Simulation summary

According to r²SCAN, Sr3Hf2TiO9 [P-3m1] (remark: has imaginary modes) has a high-frequency dielectric constant of 4.49, a refraction index of 2.12, a linear birefringence of 0.004, a below-gap reflectance of 0.129, an electronic polarizability of 25.5 Å³ per formula unit and a highest polar longitudinal optical phonon frequency of 866 cm-1.
At the r²SCAN level, Hg3(AsO4)Cl [P213] shows a principal component of the electric field gradient at the arsenic site of -5.06 ×10²¹ V/m², an As quadrupolar asymmetry parameter η_Q of 0.00, a magnitude of e²qQ/h at the As site of 38.1 MHz, a highest NQR transition frequency for As of 19.0 MHz, a principal component of the electric field gradient at the chlorine site of -2.22 ×10²¹ V/m² and a Cl quadrupolar asymmetry parameter η_Q of 0.00.
According to B3LYP, CoGa2O4 [Imma] has a formation energy per atom of -1.87 eV/atom.
According to r²SCAN+U, NbVO4 [P21/c] has a net magnetization of 0.00 μ_B/atom.